DFT results

[GGA-PBE] Ta2NbGe6 (C222): unit cell volume (Z = 2) = 295.1 Å³
[GGA-PBEsol] TaPt (P4/nmm): unit cell volume = 65.73 Å³, number of atoms in the cell = 4
[PET-OMat-S (machine-learned potential)] Mo3AlC2 MAX phase: unit cell volume = 149.0 Å³, number of formula units Z = 2
[r2SCAN+D4] gold(I,III) chloride (AuCl2) (P-1): unit cell volume (Z = 4) = 304.6 Å³, volume per atom = 25.38 Å³
[r²SCAN] TiMo (Cmmm): unit cell volume = 63.27 Å³, number of atoms in the cell = 4
[SevenNet-0 (machine-learned potential)] NiZrO3 (R-3): unit cell volume (hexagonal axes, Z = 6) = 353.1 Å³
[GGA-PBEsol] Ta6AlSiC4 (P-6m2): unit cell volume = 154.4 Å³, number of formula units Z = 1
[MACE-MPA-0+D3(BJ) (machine-learned potential)] Ba2LuPO6 (Fm-3m): unit cell volume = 500.7 Å³, number of formula units Z = 4, volume per atom = 12.52 Å³